Within r²SCAN + SOC, hole transport in BaSr2Ti2O7 [I4/mmm, No. 139] is found to have a highest power factor over relaxation time (300 K) of 8.9 ×10¹⁰ W/(m K² s), a highest power factor over relaxation time (600 K) of 27 ×10¹⁰ W/(m K² s) and a highest power factor over relaxation time (900 K) of 38 ×10¹⁰ W/(m K² s).
Ni3AgPb2Bi [Cm, No. 8] was studied in r2SCAN, where its density equals 11.38 g/cm³, its mean distance to the nearest neighbour equals 2.620 Å, its lattice constant a equals 12.41 Å, its lattice constant b equals 4.284 Å, its lattice constant c equals 5.260 Å and its β of the conventional cell equals 108.7 °.
PbHfSi2O7 [C2, No. 5] was studied in r2SCAN, where its calculated band gap equals 4.16 eV.
BaLa2O4 [Pnma] was studied in r2SCAN, where its electrons per atom (filled shells, Ba 5p) equals 5.9, its band centre from the valence band top (filled shells, Ba 5p) equals -10.96 eV, its electrons per atom (filled shells, La 5d) equals 1.2, its band centre from the valence band top (filled shells, La 5d) equals -1.65 eV, its electrons per atom (filled shells, La 4f) equals 0.2 and its band centre from the valence band top (filled shells, La 4f) equals -0.80 eV.
Sr2Pt4AgZn3 [P-4m2, No. 115] was studied in r2SCAN, where its resistivity times mean free path along worst axis equals 30.9 ×10⁻¹⁶ Ω m².
Within HSE06, Rh6Zn5B [Immm, No. 71] is found to have a density of states within about 0.4 eV of the Fermi level of 0.341 states/eV per atom.
Sn2(SO4)3 [P-1, No. 2] was studied in r2SCAN, where its strongest infrared line equals 1129 cm-1, its strongest infrared line's intensity equals 2319 km/mol, its total infrared intensity equals 13665 km/mol and its highest polar longitudinal frequency equals 1347 cm-1.
Within r2SCAN, Sr2Ca(BO3)2 [C2/m] (at 300 K) is found to have a lattice thermal conductivity of 3.0 W/(m K), an isotopically pure lattice thermal conductivity of 3.1 W/(m K), a lattice thermal conductivity in 100 nm grains of 2.4 W/(m K), a lattice thermal diffusivity of 1.3 mm²/s, an isochoric heat capacity of 2.29 MJ/(m³ K) and a heat capacity weighted anharmonic linewidth percent of frequency of 3.1.
Hg3HfO2F6 [R-3m, No. 166] was studied in r²SCAN+rVV10, where its shear modulus equals 23.7 GPa, its Young's modulus equals 64.1 GPa, its Poisson ratio equals 0.35, its density equals 8.68 g/cm³, its hydrostatic bulk modulus equals 64.8 GPa and its universal anisotropy index equals 2.2.
CuAlTeS [Cc, No. 9] was studied in r2SCAN, where its formation energy equals -0.65 eV/atom.
Within r2SCAN, Ta3Co3N [Fd-3m] is found to have a calculated band gap with spin-orbit coupling of 0.00 eV.
the SiGe (46.875% Ge)/Si heterojunction on a (001) Si0.5Ge0.5 substrate was studied in HSE06 + SOC, where its electron barrier from the first layer into the second equals -0.407 eV, its hole barrier from the first layer into the second equals 0.244 eV, its calculated first layer's gap equals 0.955 eV and its calculated second layer's gap equals 0.793 eV.
Y2Pt4AgGa3 [P-4m2, No. 115] was studied in r2SCAN, where its states at Fermi level with spin-orbit coupling equals 0.44 per eV per atom.
Within optB88-vdW, a neutral Hg-on-Tl antisite in Tl2Hg3Se4 [C2/c, No. 15] (36-atom simulation cell, with respect to the elemental phases) (remark: doubtful: it includes the strain energy of another functional's geometry) is found to have a formation energy of 1.32 eV.
Within r²SCAN+rVV10, C10H10Cl2Cr2N2O6 [P2_1/c, No. 14] is found to have an electrons per atom (filled shells, C 2p) of 2.8, a band centre from the valence band top (filled shells, C 2p) of -4.68 eV, an electrons per atom (filled shells, O 2p) of 4.6, a band centre from the valence band top (filled shells, O 2p) of -1.84 eV, an electrons per atom (filled shells, Cl 3p) of 5.4 and a band centre from the valence band top (filled shells, Cl 3p) of -1.72 eV.
Within r²SCAN with HSE06 band edges, the crystalline HfNbC2–a-Al2O3 interface, interfacial oxygen 7 nm⁻² (remark: a learned potential made the glass; doubtful) is found to have a hole barrier of 4.216 eV.
Within r²SCAN+rVV10, Fm-3m NaF(100) on I-42m Cu2HgSiTe4(001) is found to have a work of separation of 0.27 J/m², a shortest distance across of 2.27 Å and an interface dipole of -1.12 eV.
Ti3C2N [Immm, No. 71] was studied in r2SCAN, where its plasma energy equals 5.4 eV, its root mean square Fermi speed equals 0.67 ×10⁶ m/s, its states of both spins at Fermi level equals 0.25 per eV per atom, its electron phonon coupling lambda equals 0.38, its transport electron phonon coupling equals 0.47 and its phonon energy below which half of the transport coupling lies equals 44 meV.
Within r²SCAN+rVV10, Ba2MnPd3Sb4 [P-4m2, No. 115] is found to have a log moment slope with log volume of 0.39 and a hydrostatic bulk modulus of 74.6 GPa.
HfCo4Zn [F-43m, No. 216] was studied in r2SCAN, where its density of states within about 0.4 eV of the Fermi level equals 0.890 states/eV per atom, its spin polarisation near the Fermi level equals -51.89 % and its largest spin moment on one atom equals 1.653 μB.
Within r²SCAN+SOC, BaCdAl [I4/mmm, No. 139] is found to have a calculated band gap of 0.00 eV.
Pb5Se4Te [R-3m, No. 166] ((0001) plane strained biaxially by +2%) was studied in r2SCAN, where its lowest optical phonon at the zone centre (negative if imaginary) equals -32.34 cm⁻¹.
Within r2SCAN, a vacancy of O next to a vacancy of O in hexagonal La2O3 [P-3m1] is found to have a binding energy (positive if they attract) (v_O(+1) + v_O(+2) → v_O–v_O(+3)) of -0.20 eV, a binding energy (positive if they attract) (v_O(+1) + v_O(+1) → v_O–v_O(+2)) of -0.15 eV, a binding energy (positive if they attract) (v_O(0) + v_O(+1) → v_O–v_O(+1)) of 0.09 eV and a binding energy (positive if they attract) (v_O(0) + v_O(0) → v_O–v_O(0)) of -0.25 eV.
Cu2AlInS4 [C2] was studied in PBEsol, where its median energy of the optical transitions equals 4.926 eV.
Within r²SCAN+rVV10, MnGeS3 [P2_1/c, No. 14] is found to have a vibrational free energy (50 K) of 40 meV/atom, a vibrational free energy (100 K) of 37 meV/atom, a vibrational free energy (200 K) of 20 meV/atom, a vibrational free energy (298 K) of -6 meV/atom, a vibrational free energy (600 K) of -128 meV/atom and a vibrational free energy (1000 K) of -348 meV/atom.
Within r²SCAN+rVV10, Ag(001) on KCl(001) (rock salt structure) (remark: this method failed a lab check: a work of adhesion's change between two substrates) is found to have a work of separation of 0.370 J/m², a work of adhesion (at most twice the metal's surface energy) of 0.371 J/m² and a contact angle of 136 degrees.
ilmenite-type CuVO3 [R-3, No. 148] was studied in r2SCAN (remark: no self-trapped carrier was found), where its electron self-trapping energy equals 0.00 eV.
Within r2SCAN, the (110) surface of CuB2S4O16 [P-1] (ending in O over O, SO (out of SO2), O (out of SO2), O, B, S and 2 O) is found to have a moment within spheres of topmost atoms (Cu) of 0.69 μB.
Within r2SCAN, Mg3PtO2(BO3)2 [C2/m, No. 12] (remark: without LO-TO splitting) is found to have a highest zone-center phonon of 1440 cm-1.
the (001) RbCaAs surface [P4/nmm, No. 129] was studied in r2SCAN, where its surface energy equals 0.20 J/m2.
the (021) Nb7B6C3 surface [Cmmm, No. 65] (outermost layer Nb, subsurface C and, on the other side, outermost layer Nb, subsurface Nb) was studied in r2SCAN, where its mean surface energy equals 3.45 J/m² and its mean tensile surface stress averaged over directions equals 1.8 N/m.
Within r²SCAN+rVV10, α-AlAsO4(01-12) with a rhombohedral Al2O3(01-12) overlayer is found to have a shortest distance across of 1.76 Å.